orpiment (As2S3) was studied in r2SCAN+rVV10, where its magnetic moment per formula unit equals 0.00 μB.